Calculated properties

Compound	Space group	Functional	Result
Y12ZrIn3	P4/mmm	r2SCAN	volume of the conventional unit cell 469.6 Å³; number of atoms in the cell 16
SrGaSn2	C2/c	r2SCAN	conventional cell volume 447.7 Å³; number of formula units Z 4; volume per atom 27.98 Å³
Sr4Ni2V2O11	R32, rhombohedral	r2SCAN	unit cell volume (hexagonal axes, Z = 3) 749.6 Å³
AlP	C2/m, monoclinic	GFN1-xTB (tight binding)	conventional cell volume (8 atoms) 182.2 Å³; volume per atom 22.77 Å³
NbAu	P4/mmm, tetragonal	PET-OMat-S (machine-learned potential)	volume of the unit cell (2 atoms) 35.50 Å³; volume per atom 17.75 Å³
La2NiP	P21/m	r2SCAN	volume of the conventional unit cell 189.5 Å³; number of formula units Z 2
Au2Al	P63/mmc, hexagonal	PBEsol	unit-cell volume (Z = 2) 97.84 Å³
SnC7	P-43m	PBEsol	unit-cell volume 63.71 Å³; number of formula units Z 1
NaV2F6	Pc, monoclinic	r2SCAN+U	conventional cell volume (Z = 2) 235.1 Å³; volume per atom 13.06 Å³
In2GeBi2	C2/m	HSE06	unit cell volume 550.6 Å³; number of atoms in the cell 20
AlGaV2O8	C2/m, monoclinic	PBEsol	volume of the conventional unit cell (24 atoms) 267.5 Å³; volume per atom 11.14 Å³
BaBi4Cu3O12	Im-3, cubic	r2SCAN	conventional cell volume (40 atoms) 542.8 Å³
La2Co7	R-3m	r2SCAN	volume of the conventional unit cell (hexagonal axes) 833.8 Å³; number of formula units Z 6
IrSn4	P4/nbm, tetragonal	PBEsol	unit-cell volume 227.3 Å³; number of atoms in the cell 10
Ag2SrSnSe4	I222, orthorhombic	r2SCAN+rVV10	conventional cell volume (Z = 2) 423.4 Å³
CoRh2Pd2	I4/mmm, tetragonal	MACE-MPA-0 (machine-learned potential)	unit cell volume 141.4 Å³; number of atoms in the cell 10
Si5Ge7	Cm, monoclinic	LDA	volume of the unit cell (24 atoms) 498.9 Å³
HfSiO4	F-43m, cubic	optB86b-vdW	conventional cell volume 556.8 Å³; number of atoms in the cell 24; volume per atom 23.20 Å³
Ge2Sb4S3Te5	Pm, monoclinic	rev-vdW-DF2	unit cell volume (14 atoms) 396.2 Å³
CdHg2SnTe4	I-4, tetragonal	rev-vdW-DF2	unit-cell volume (16 atoms) 632.4 Å³
Cr3Co13	Amm2, orthorhombic	r2SCAN	conventional cell volume 360.0 Å³; number of atoms in the cell 32
CsBePO4	P-3m1	r2SCAN	unit cell volume 196.0 Å³; number of formula units Z 2
matlockite (PbFCl)	P4/nmm	SevenNet-l3i5 (machine-learned potential)	conventional cell volume 126.8 Å³; number of atoms in the cell 6
LaRhB	Pnma, orthorhombic	r2SCAN	cell volume (12 atoms) 224.2 Å³